DFT results

formula; symmetry; theory; unit cell volume (32 atoms) [Å³]
Pb2RbCl5; P21/c, no. 14; optB88-vdW; 905.3